Simulation summary

KB₂₁H₁₈ (space group C2, No. 5) was studied in r2SCAN (remark: signs depend on the cell's orientation), where its piezoelectric stress constant (e34) equals -0.03 C m⁻² and its piezoelectric stress constant (e36) equals 0.00 C m⁻².
MgHg2CdSe4 (space group I-42m) was studied in r²SCAN+rVV10 and r²SCAN (remark: signs depend on the cell's orientation), where its piezoelectric stress constant (e14) equals 0.36 C m⁻² and its piezoelectric stress constant (e36) equals 0.29 C m⁻².
C₅H₄MnN₂O₅ (space group P2₁, No. 4) was studied in r²SCAN+rVV10 and HSE06 (remark: signs depend on the cell's orientation), where its piezoelectric stress constant (e34) equals -0.03 C m⁻² and its piezoelectric stress constant (e36) equals 0.03 C m⁻².
Within r2SCAN, Mg₂CdO₃ (space group Cc, No. 9) (remark: signs depend on the cell's orientation) is found to have a piezoelectric stress constant (e11) of 0.65 C m⁻², a piezoelectric stress constant (e12) of -0.68 C m⁻², a piezoelectric stress constant (e13) of 0.00 C m⁻², a piezoelectric stress constant (e15) of 0.44 C m⁻², a piezoelectric stress constant (e24) of 0.45 C m⁻² and a piezoelectric stress constant (e26) of -0.65 C m⁻².
Within r2SCAN, AgAsO2 (space group C2) (remark: signs depend on the cell's orientation) is found to have a piezoelectric stress constant (e34) of -0.02 C m⁻² and a piezoelectric stress constant (e36) of 0.01 C m⁻².
Within r2SCAN, GaAl2(PO4)3 (space group C2) (remark: signs depend on the cell's orientation) is found to have a piezoelectric stress constant (e14) of 0.10 C m⁻², a piezoelectric stress constant (e16) of 0.21 C m⁻², a piezoelectric stress constant (e21) of 0.18 C m⁻², a piezoelectric stress constant (e22) of -0.15 C m⁻², a piezoelectric stress constant (e23) of -0.03 C m⁻² and a piezoelectric stress constant (e25) of -0.02 C m⁻².
yttrium oxide hydroxide nitrate (space group P2₁, No. 4) was studied in r2SCAN (remark: signs depend on the cell's orientation), where its piezoelectric stress constant (e14) equals 0.05 C m⁻², its piezoelectric stress constant (e16) equals -0.05 C m⁻², its piezoelectric stress constant (e21) equals -0.05 C m⁻², its piezoelectric stress constant (e22) equals 0.20 C m⁻², its piezoelectric stress constant (e23) equals -0.01 C m⁻² and its piezoelectric stress constant (e25) equals 0.04 C m⁻².
MgZnSeS (space group R3m, No. 160) was studied in r2SCAN (remark: signs depend on the cell's orientation), where its piezoelectric stress constant (e15) equals 0.10 C m⁻², its piezoelectric stress constant (e22) equals 0.13 C m⁻², its piezoelectric stress constant (e31) equals 0.11 C m⁻² and its piezoelectric stress constant (e33) equals -0.22 C m⁻².
HgBeS₂ (space group I4̄2d, No. 122) was studied in r2SCAN (remark: signs depend on the cell's orientation), where its piezoelectric stress constant (e14) equals 0.36 C m⁻² and its piezoelectric stress constant (e36) equals 0.10 C m⁻².
BaAg₂GeSe₃S (space group P1, No. 1) was studied in r²SCAN+rVV10 and r²SCAN (remark: signs depend on the cell's orientation), where its piezoelectric stress constant (e21) equals 0.04 C m⁻², its piezoelectric stress constant (e22) equals -0.18 C m⁻², its piezoelectric stress constant (e23) equals -0.01 C m⁻², its piezoelectric stress constant (e24) equals 0.04 C m⁻², its piezoelectric stress constant (e25) equals 0.01 C m⁻² and its piezoelectric stress constant (e26) equals -0.02 C m⁻².
IrSi3As2 (space group P1) was studied in r2SCAN (remark: signs depend on the cell's orientation), where its piezoelectric stress constant (e21) equals 0.08 C m⁻², its piezoelectric stress constant (e22) equals -0.14 C m⁻², its piezoelectric stress constant (e23) equals 0.05 C m⁻², its piezoelectric stress constant (e24) equals 0.07 C m⁻², its piezoelectric stress constant (e25) equals 0.00 C m⁻² and its piezoelectric stress constant (e26) equals -0.05 C m⁻².
Within r2SCAN, LaBiO₃ (space group R3c, No. 161) (remark: signs depend on the cell's orientation) is found to have a piezoelectric stress constant (e15) of -1.00 C m⁻², a piezoelectric stress constant (e22) of -1.45 C m⁻², a piezoelectric stress constant (e31) of -2.13 C m⁻² and a piezoelectric stress constant (e33) of -0.29 C m⁻².